Compound  Space group  Case  Functional  Remark  Result  experimental value
NbO/In₂AsP(110) stack  -  -  r2SCAN with HSE06 band edges  this method failed its lab check  electron barrier -0.57 eV; hole barrier 1.32 eV  -
CoFeMn₂  F4̄3m  -  r2SCAN  metallic, and in good metals electrons carry most of the heat  bulk over shear modulus 2.21; longitudinal sound speed 5.14 km/s; transverse sound speed 2.73 km/s; mean sound speed 3.05 km/s; Debye temperature 391 K; minimum lattice thermal conductivity 1.1 W/(m K)  -
CrIr₂Pd  R3̄m  -  r2SCAN  -  states at the Fermi level 0.84 per eV per atom  -
CoPd₉  P4/mmm  -  r2SCAN  -  formation energy -0.01 eV per atom  -
CFeLaN  P4/nmm  -  r2SCAN  -  shear modulus 81.0 GPa; Young's modulus 209 GPa; Poisson ratio 0.29; density 7.22 g/cm³; hydrostatic bulk modulus 163 GPa; universal anisotropy index 1.7  -
LiSr4Tm3Se8  R-3m  -  r2SCAN  -  highest phonon energy 25 meV  -
C4Te6  P21/c  -  evGW0@r2SCAN  -  calculated band gap 1.14 eV  -
IrRhSr  Imma  -  r2SCAN  -  interband ε2 (3 eV) 9.3; interband ε2 (5 eV) 6.4  -
Mg₂S₂SeZn  Cmc2₁  holmium at the zinc position, in the growth that favours it most  r2SCAN with HSE06 band edges  further charges may be stable  formation energy with Fermi level at valence band top (charge +1) -1.24 eV; formation energy with Fermi level at valence band top (charge 0) 2.16 eV; formation energy with Fermi level at valence band top (charge -1) 6.04 eV; formation energy with Fermi level at valence band top (charge -2) 10.44 eV  -
Ag2CuRhF6  P21/c  -  r2SCAN shifted to the HSE06 gap  -  calculated onset above band gap 0.50 eV; onset of direct absorption at 10 per μm 2.02 eV; direct absorption at 589 nm 27 per μm; efficiency of an ideal solar cell 0.5 μm thick by direct absorption 16.6 %  -
Mo₃NbV₂  C2/m  -  r2SCAN  without LO-TO splitting  highest zone-center phonon frequency 273 cm⁻¹  -
Sn₂Ta₃Ti₃  Pmm2  -  r2SCAN  -  formation energy -0.18 eV per atom  -
FeGe₂SeTe₂  C2/m  -  MACE-MPA-0 (machine-learned potential)  -  formation energy 0.00 eV per atom  -
monoclinic cadmium metasilicate  -  -  MACE-MPA-0 (a learned potential that was trained on PBE), at its own relaxed structure and not DFT's  -  formation energy -2.07 eV per atom  formation enthalpy = -1189 kJ/mol (monoclinic, 298 K)
(001) Ge₃Ni₂O₈ surface  C2/m  terminated by half a layer of Ge, with O beneath  r2SCAN+U  -  surface energy 0.56 J/m²  -
CrO₁₂Sc₆  R3̄  -  r2SCAN  -  calculated least direct gap slope with log volume 0.46 eV; hydrostatic bulk modulus 180 GPa  -
CoMn₂Y  Cmcm  -  r2SCAN  -  volume 17.4 Å³ per atom  -
10H-silicon carbide  P3m1  at 600 K  r2SCAN  -  lattice thermal conductivity 130 W/(m K); isotopically pure lattice thermal conductivity 130 W/(m K); lattice thermal conductivity in 100 nm grains 58 W/(m K); lattice thermal diffusivity 38 mm²/s; isochoric heat capacity 3.33 MJ/(m³ K); heat capacity weighted anharmonic linewidth percent of frequency 0.37  -
Cr₃GaTe₈V  R3m  -  r2SCAN+rVV10  -  states at the Fermi level per eV per atom of its element (Ga 4s) 0.024; states at the Fermi level per eV per atom of its element (Ga 4p) 0.016; states at the Fermi level per eV per atom of its element (Cr 3d) 0.099; states at the Fermi level per eV per atom of its element (V 3d) 0.60; states at the Fermi level per eV per atom of its element (Te 5s) 0.004; states at the Fermi level per eV per atom of its element (Te 5p) 0.11  -
potassium tellurite  P3̄  nitrogen at the oxygen position  r2SCAN with HSE06 band edges  -  zero phonon line (hole capture at charge -1) 2.58 eV; relaxation energy (hole capture at charge -1) 0.74 eV; mean phonon energy (hole capture at charge -1) 53 meV; lower bound on the Huang Rhys factor (hole capture at charge -1) 14.0; classical barrier to nonradiative capture (hole capture at charge -1) 1.13 eV; emission peak if radiative (hole capture at charge -1) 1.83 eV  -
P63/mmc Hf(0001) on F-43m BAs(111)B, fit 2  -  -  r2SCAN+rVV10 with HSE06 band edges  this method failed a lab check: a barrier's change between two metals on one substrate  electron barrier 1.11 eV; hole barrier 0.647 eV  -
MgSSc₃  Cmmm  -  r2SCAN  -  density 2.763 g/cm³; mean distance to the nearest neighbour 2.635 Å; lattice constant a 6.826 Å; lattice constant b 13.78 Å; lattice constant c 4.886 Å; mean distance from the S site to its 6 nearest neighbours 2.452 Å  -
Ga5As3P2  C2  -  HSE06  -  net magnetic moment 0.00 μB per atom  -
Ru(0001) deposited on LaAlO₃(101̄0) (rhombohedral perovskite structure)  -  -  r2SCAN+rVV10  -  spacing 2.17 Å  -
TiMo7  P4/mmm  -2% biaxial strain in the (001) plane  HISS  -  volume 14.9 Å³ per atom  -
Pd4In3Ga4  Immm  -  r2SCAN  -  electrons per atom (filled shells, Ga 4s) 1.2; band centre from the Fermi level (filled shells, Ga 4s) -6.04 eV; electrons per atom (filled shells, Ga 4p) 1.9; band centre from the Fermi level (filled shells, Ga 4p) -3.67 eV  -
NOSe₂Y₃  C2/m  -  r2SCAN  -  mean phonon frequency (Y) 172 cm-1; mean phonon frequency (O) 399 cm-1; mean phonon frequency (N) 473 cm-1; mean phonon frequency (Se) 139 cm-1  -
Ga₅Ir₆Mn  Immm  -  r2SCAN  -  field gradient Vzz (Mn) -0.33 ×10²¹ V/m²; quadrupole coupling size (Mn) 2.64 MHz; highest NQR line (Mn) 0.776 MHz  -
Ni₂Si₃W  Pmc2₁  -  r2SCAN  -  elastic constant (C11) 352 GPa; elastic constant (C12) 163 GPa; elastic constant (C13) 153 GPa; elastic constant (C22) 291 GPa; elastic constant (C23) 104 GPa; elastic constant (C33) 334 GPa  -
CaCrF₆Li  P312  -  r2SCAN+U  -  mean electron effective mass 12.00 electron masses  -
(110) AlCu₂GaS₄ surface  I4̄  CuAlS₂-terminated, with CuGaS₂ beneath, from the bulk band edges  HSE06  -  surface electron affinity 3.61 eV  -
C12H24MgO2  P-1  holes  r2SCAN+SOC  The holes are so heavy that they may hop rather than move in bands, which the calculation assumes  Seebeck coefficient at 600 K (doping 1e+18 per cm³) 698 μV/K; Seebeck coefficient at 600 K (doping 1e+19 per cm³) 500 μV/K; Seebeck coefficient at 600 K (doping 1e+20 per cm³) 299 μV/K; Seebeck coefficient at 600 K (doping 1e+21 per cm³) 76 μV/K  -